Within the RPA on a reaction (on r2SCAN's orbitals, with some energies from r2SCAN), WAl4 (Cm) (reaction: uptake_F2) (remark: from its rivals) is found to have an exothermicity of F2 uptake (RPA) of 10.02 eV per molecule.